[SevenNet-0 (machine-learned potential)] BaZnGa2Al in #119: cell volume V = 228.4 Å³, number of atoms in the cell = 10
[LDA] α-quartz SiO2 in P3221: cell volume V = 102.7 Å³, number of atoms in the cell = 9
[SevenNet-0 (machine-learned potential)] ferroelectric orthorhombic HfO2: cell volume V = 134.8 Å³, number of atoms in the cell = 12
[r2SCAN] Y4CuZn in #123: cell volume V = 155.7 Å³, number of atoms in the cell = 6, volume per atom = 25.94 Å³
[PBEsol] Rb2PBr5 in I4mm: cell volume V (16 atoms) = 550.7 Å³
[LDA] Be3Mn in #221: cell volume V = 32.25 Å³, number of atoms in the cell = 4
[r2SCAN+rVV10] MgAg4Bi2 in P3: cell volume V (Z = 1) = 173.2 Å³
[LDA] Co2PtRuSi4 in Pm: cell volume V (Z = 1) = 99.74 Å³
[LDA] TaAl5 in #167: cell volume V (hexagonal axes) = 565.5 Å³, number of formula units Z = 6
[r2SCAN] Sm6Ge2RuS14 in #143: cell volume V = 1009 Å³, number of formula units Z = 2, volume per atom = 21.93 Å³
[PBEsol] hcp Al in P63/mmc: cell volume V (2 atoms) = 32.63 Å³, volume per atom = 16.31 Å³
[PBEsol] MnFePtNi in Pmmm: cell volume V (4 atoms) = 49.03 Å³